PBE+D3 gives HfAu2 (I4/mmm) a unit cell volume (6 atoms) of 108.8 Å³ and a volume per atom of 18.14 Å³.
r²SCAN+U gives the iron niobium iodide FeNbI6 (C2) a volume of the unit cell (16 atoms) of 553.1 Å³ and a volume per atom of 34.57 Å³.
DFT-PBEsol gives VCo2Ga (Fm-3m) a unit cell volume (16 atoms) of 183.6 Å³ and a volume per atom of 11.48 Å³.
PET-OMat-S (machine-learned potential) gives BiRuO3 (R3m) a unit-cell volume (hexagonal axes, 15 atoms) of 201.3 Å³ and a volume per atom of 13.42 Å³.
PET-MAD-S 1.6+D3(BJ) (machine-learned potential) predicts that Mo4S6SeTe (Pm) has a volume of the conventional unit cell (12 atoms) of 228.4 Å³.
DFT-r2SCAN gives the titanium platinum carbide Ti5Pt2C4 (R-3m) a volume of the unit cell (hexagonal axes) of 388.7 Å³ and a number of atoms in the cell of 33.
MACE-MPA-0 (machine-learned potential) predicts that ordered Sc0.5In0.5N (C2/m) has a unit-cell volume (16 atoms) of 195.3 Å³.
N12 predicts that ordered Cd0.2Mg0.8O (I-4) has a volume of the conventional unit cell of 246.2 Å³, a number of atoms in the cell of 20 and a volume per atom of 12.31 Å³.
DFT-PBEsol gives the lanthanum yttrium aluminum oxide LaYAl2O6 (I-42m) a cell volume V of 209.0 Å³, a number of formula units Z of 2 and a volume per atom of 10.45 Å³.
r²SCAN+rVV10 predicts that bromine(I) fluoride (Cc) has a unit cell volume (8 atoms) of 175.4 Å³.
HSE06+D3 predicts that As2Se2S (Cc) has a conventional cell volume (Z = 4) of 485.8 Å³.
DFT-r2SCAN gives CeIrAl (Pnma) a cell volume V (Z = 4) of 236.3 Å³.